Simulation summary

According to r2SCAN with HSE06 band edges, interstitial O in BaSi2O5 [C2/c] has a zero-phonon line for electron capture in charge state -1 of 3.30 eV and a relaxation energy E_rel (electron capture, initial charge -1) of 2.61 eV.